Simulation summary

Compound, Symmetry, System, Theory, Result, measured
Nb2Ni3Sb3, "Imm2, No. 44", -, r2SCAN, calculated density 7.86 g/cc; cohesive energy 4.65 eV atom⁻¹; density of states at the Fermi level 0.59 per eV per atom, -
TlRhF6, "R-3, No. 148", -, r2SCAN, calculated density 6.47 g/cc; E_hull (compound itself excluded from the hull) 17 meV per atom; cohesive energy 3.49 eV atom⁻¹, -
KB2PO6, "P21, No. 4", -, r2SCAN, calculated density 2.96 g/cc; E_hull (compound itself excluded from the hull) 30 meV per atom; cohesive energy 5.85 eV atom⁻¹, -
KTaS3, "Pna21, No. 33", -, r2SCAN+rVV10, calculated density 4.23 g/cc; cohesive energy 4.99 eV atom⁻¹, -
ZnGaAl6, "Fm-3m, No. 225", -, r2SCAN, calculated density 3.89 g/cc; E_hull (compound itself excluded from the hull) 49 meV per atom; cohesive energy 3.18 eV atom⁻¹; density of states at the Fermi level 0.30 per eV per atom, -
ScFe6Ge6, P6/mmm, -, r2SCAN, calculated density 7.53 g/cc; E_hull (compound itself excluded from the hull) -13 meV per atom; cohesive energy 4.46 eV atom⁻¹; density of states at the Fermi level 0.41 per eV per atom, -
diamond cubic tin, -, +3% biaxial strain parallel to (001), r2SCAN, calculated density 5.401 g/cc; average nearest-neighbor distance 2.875 angstrom; smallest first-neighbour distance of tin 2.875 angstrom; distance from Sn to its farthest first-shell neighbor 2.875 angstrom; out-of-plane strain ε⊥ for the (001) orientation -2.873 %, "unstrained Sn (α (gray tin, diamond cubic), Fd-3m): density = 5.77 g/cm³"
BaPt2Zn3, "Cmcm, No. 63", -, r2SCAN, calculated density 10.00 g/cc; E_hull (compound itself excluded from the hull) 7 meV per atom; cohesive energy 3.59 eV atom⁻¹; density of states at the Fermi level 0.30 per eV per atom, -
NaHfON, P3m1, -, r2SCAN, calculated density 7.58 g/cc; cohesive energy 5.95 eV atom⁻¹, -
Ta2MoSn, "P42/mmc, No. 131", -, r2SCAN, calculated density 13.46 g/cc; E_hull (compound itself excluded from the hull) 37 meV per atom; cohesive energy 6.29 eV atom⁻¹; density of states at the Fermi level 0.32 per eV per atom, -
Be5Ge3Si2N10, P1, -, PBE, calculated density 4.21 g/cc; E_hull (compound itself excluded from the hull) 27 meV per atom; cohesive energy 5.40 eV atom⁻¹, -
NaCuVF6, "Pc, No. 7", -, r2SCAN, calculated density 3.57 g/cc; E_hull (compound itself excluded from the hull) 52 meV per atom; cohesive energy 4.37 eV atom⁻¹, -
KNa2CuO2, "I4mm, No. 107", -, PBE, calculated density 2.84 g/cc; E_hull (compound itself excluded from the hull) -4 meV per atom; cohesive energy 3.24 eV atom⁻¹, -
TlSe-type thallium indium diselenide, -, -, r2SCAN, calculated density 6.86 g/cc; E_hull (compound itself excluded from the hull) -41 meV per atom; cohesive energy 3.06 eV atom⁻¹, "density = 7.18 g/cm³ (tetragonal, single crystal, 293 K)"
lead tellurite, "P21/c, No. 14", -, r2SCAN+rVV10, calculated density 7.39 g/cc; E_hull (compound itself excluded from the hull) 43 meV per atom; cohesive energy 4.05 eV atom⁻¹, PbTeO3 (plumbotellurite): density = 7.16 g/cm³ (X-ray)
thallium(III) phosphate, "Cmcm, No. 63", -, PBEsol, calculated density 6.29 g/cc, -
KTcCl3, "C2/c, No. 15", -, r2SCAN+rVV10, calculated density 3.29 g/cc; E_hull (compound itself excluded from the hull) 57 meV per atom; cohesive energy 3.79 eV atom⁻¹, -
rock-salt PbTe, Fm-3m, -, PBEsol, calculated density 8.312 g/cc; average nearest-neighbor distance 3.222 angstrom; lattice parameter a 6.444 angstrom; mean Te-site bond distance (CN = 6) 3.222 angstrom, "density = 8242 kg/m³, or 8.242 g/cm³ (cubic, 300 K), a = 6.45 Å (286 K)"
Rb2BaBiH, "P4/mmm, No. 123", -, r2SCAN, calculated density 4.89 g/cc; E_hull (compound itself excluded from the hull) 43 meV per atom; cohesive energy 2.24 eV atom⁻¹, -
NbMoS4, Pm, -, rev-vdW-DF2, calculated density 4.79 g/cc; E_hull (compound itself excluded from the hull) 8 meV per atom; density of states at the Fermi level 0.46 per eV per atom, -
CdHgAs4, "F222, No. 22", "m/n superlattice, m = 1, n = 1", r2SCAN, calculated density 6.590 g/cc; average nearest-neighbor distance 2.536 angstrom; lattice parameter a 4.747 angstrom; b-axis length 11.39 angstrom; length of lattice vector c 11.43 angstrom; average nearest-neighbor distance around Cd (CN = 4) 2.736 angstrom, -
Na2ZrI6, "Fd-3m, No. 227", -, PBE, calculated density 2.06 g/cc; E_hull (compound itself excluded from the hull) 27 meV per atom; cohesive energy 2.87 eV atom⁻¹, -
Na4Ni3Sb2O10, "C2/m, No. 12", -, r2SCAN+U, calculated density 5.13 g/cc; E_hull (compound itself excluded from the hull) 18 meV per atom, -
Ba2GaAlH9F, "R3, No. 146", -, r2SCAN, calculated density 3.70 g/cc; cohesive energy 3.04 eV atom⁻¹, -
Fe3O3N, "Ima2, No. 46", -, r2SCAN, calculated density 5.24 g/cc; E_hull (compound itself excluded from the hull) 52 meV per atom; cohesive energy 5.11 eV atom⁻¹; density of states at the Fermi level 0.07 per eV per atom, -
BaPt, "P63/mmc, No. 194", -, r2SCAN+rVV10, calculated density 9.24 g/cc; E_hull (compound itself excluded from the hull) -31 meV per atom; cohesive energy 5.03 eV atom⁻¹; density of states at the Fermi level 0.24 per eV per atom, -
BaThO3, Pm-3m, -, r2SCAN, calculated density 7.24 g/cc; E_hull (compound itself excluded from the hull) 110 meV per atom; cohesive energy 6.83 eV atom⁻¹, "density = 7.63 g/cm³ (cubic perovskite, theoretical density)"
Cs2GeSe3, C2/m, -, r2SCAN, calculated density 4.11 g/cc; cohesive energy 3.21 eV atom⁻¹, Cs2GeSe3 (monoclinic): density = 4.248 g/cm³ (calculated from X-ray cell)
perovskite CaRhO3, -, -, r2SCAN, calculated density 5.63 g/cc; E_hull (compound itself excluded from the hull) 25 meV per atom; cohesive energy 5.10 eV atom⁻¹; density of states at the Fermi level 0.35 per eV per atom, -
Al3CrO6, Cm, -, r2SCAN+U, calculated density 3.91 g/cc; E_hull (compound itself excluded from the hull) 25 meV per atom, -
Na2Li4Au3In3, "I-4m2, No. 119", -, r2SCAN, calculated density 7.55 g/cc; E_hull (compound itself excluded from the hull) 37 meV per atom; cohesive energy 2.58 eV atom⁻¹; density of states at the Fermi level 0.32 per eV per atom, -
B1 zinc(II) oxide, -, -, PBEsol, calculated density 6.923 g/cc; average nearest-neighbor distance 2.137 angstrom; lattice parameter a 4.274 angstrom; minimum Zn–neighbor distance d_min 2.137 angstrom, "density = 6.91 g/cm³ (rock salt), a = 4.275 Å (rocksalt, powder, 298 K, quenched to 1 bar, X-ray diffraction)"